Simulation summary

DFT (r2SCAN) gives Ge11Sn5 (P3m1) a conventional cell volume of 425.5 Å³, a number of formula units Z of 1 and a volume per atom of 26.59 Å³.
DFT (PBE) predicts that LiGaS2 (P3m1) has a conventional cell volume of 82.30 Å³ and a number of atoms in the cell of 4.
DFT (r2SCAN) predicts that InNaO6Si2 pyroxene has a unit cell volume (Z = 4) of 466.0 Å³.
DFT (PBEsol) gives LaIr (P63/mmc) a cell volume V of 97.08 Å³ and a number of formula units Z of 2.
revTPSS predicts that ZrTiO4 (zirconium titanate) (P-4m2) has a cell volume V (6 atoms) of 63.60 Å³.
DFT (r2SCAN) predicts that MgTi2O4 (Cmcm) has a unit cell volume of 273.5 Å³ and a number of formula units Z of 4.
DFT (r2SCAN) gives CeTi2O6 (P-31m) a volume of the unit cell of 109.1 Å³, a number of atoms in the cell of 9 and a volume per atom of 12.12 Å³.
WC gives Ba3O2Se (P-3m1) a unit cell volume of 149.8 Å³ and a number of atoms in the cell of 6.
DFT (r2SCAN) gives MoRu2Sc3 (P4/mmm) a volume of the conventional unit cell of 102.5 Å³, a number of formula units Z of 1 and a volume per atom of 17.08 Å³.
DFT (PBEsol) gives defect chalcopyrite zinc gallium telluride a conventional cell volume of 414.3 Å³ and a number of atoms in the cell of 14.
DFT (LDA) predicts that KLaSTe (R3m) has a volume of the conventional unit cell (hexagonal axes) of 373.9 Å³ and a number of formula units Z of 3.
PET-OMat-S (machine-learned potential) gives AgTe (F-43m) a volume of the conventional unit cell of 254.0 Å³ and a number of atoms in the cell of 8.
OFR2 gives AgNiP (F-43m) a conventional cell volume of 177.5 Å³ and a number of atoms in the cell of 12.
PET-MAD-S 1.6 (machine-learned potential) gives CdAl2S4 (cadmium thioaluminate) (I-4) a volume of the unit cell (Z = 2) of 318.3 Å³.
DFT (r2SCAN) gives CdS5Zn4 (R3m) a volume of the unit cell (hexagonal axes) of 619.5 Å³, a number of atoms in the cell of 30 and a volume per atom of 20.65 Å³.
hybrid DFT (HSE06) gives Nb3W3Mo2 (Cmm2) a volume of the unit cell of 261.4 Å³ and a number of atoms in the cell of 16.